Simulation summary

## orthorhombic ordered Sn0.5Ge0.5O2 (Cmmm), neutral O vacancy (next to 1 Ge and 2 Sn), calculated in a cell of 24 atoms
DFT (PBEsol) results
computed widest DOS gap near the Fermi level E_F: 1.284 eV
computed electronic gap between occupied and empty levels: 1.284 eV